DFT results

compound	symmetry	method	result
Al2 S2 Te1	Cc	DFT-LDA	volume of the unit cell 466.5 Å³; number of atoms in the cell 20
Dy2 Na3 Te6 Y1	C2/m	r²SCAN+rVV10	volume of the unit cell (Z = 2) 743.5 Å³
Ag2 Au3 Zn7	P2/m	r²SCAN	volume of the unit cell (12 atoms) 193.6 Å³; volume per atom 16.13 Å³
Hg1 S1 Se2 Zn2	Cm	r²SCAN	volume of the unit cell 283.0 Å³; number of atoms in the cell 12